Calculated properties

Zn2Sn2SbP3 (No. 5), for T = 600 K by r2SCAN+rVV10 → frequency ω at which the normalized cumulative κL of 100 nm grains reaches 50% 54 cm⁻¹, frequency ω at which the normalized cumulative κL of 100 nm grains reaches 90% 115 cm⁻¹
Ge(SeO3)2 (No. 14), for T = 600 K by r²SCAN → frequency ω at which the normalized cumulative κL of 100 nm grains reaches 50% 68 cm⁻¹, frequency ω at which the normalized cumulative κL of 100 nm grains reaches 90% 183 cm⁻¹